Simulation summary

r2SCAN predicts that orthorhombic YCu2Zn intermetallic [Pnma] has a conventional cell volume (Z = 4) of 265.1 Å³.

r2SCAN predicts that hexagonal CaHgGeSe3 [P-6] has a cell volume V (6 atoms) of 189.0 Å³.

r2SCAN gives ScHfS [P4/nmm] a conventional cell volume of 118.3 Å³ and a number of formula units Z of 2.

SevenNet-l3i5 (machine-learned potential) predicts that V2RhCoGe2 [Pmn21] (remark: doubtful: it relaxed to a cell whose proportions differ from the given one's by over 8%) has a unit-cell volume of 164.7 Å³, a number of atoms in the cell of 12 and a volume per atom of 13.72 Å³.

PBEsol gives monoclinic Li2Ge2Se3 [C2/m] a unit cell volume (Z = 2) of 324.5 Å³.

r2SCAN+rVV10 gives trigonal Sr14C38P7 [P-3] a conventional cell volume of 894.4 Å³ and a number of atoms in the cell of 59.

r2SCAN+rVV10 predicts that triclinic C5H6ClNO5 [P-1] has a unit cell volume (Z = 2) of 347.0 Å³.

LDA predicts that trigonal Sr2MgH6 (strontium magnesium hydride) [P-3m1] has a volume of the unit cell (9 atoms) of 101.1 Å³.

r2SCAN predicts that trigonal SrV2PdO8 (strontium vanadium palladium oxide) [P-3] has a unit cell volume (12 atoms) of 160.5 Å³.

r2SCAN gives Hf3As2 [Pnma] a unit cell volume (Z = 4) of 387.4 Å³.

HSE06 predicts that monoclinic InGa2BAs2P2 [Cm] has a cell volume (16 atoms) of 326.3 Å³ and a volume per atom of 20.39 Å³.

HSE06 gives tetragonal Sr2FeO2F2 [I4/mmm] a cell volume V of 208.6 Å³ and a number of atoms in the cell of 14.